* cubic BaFeO3 (Pm-3m): optPBE-vdW unit cell volume (Z = 1) 62.06 Å³
* K3B6O10Br (R3m): rVV10 unit cell volume (hexagonal axes) 792.6 Å³, number of formula units Z 3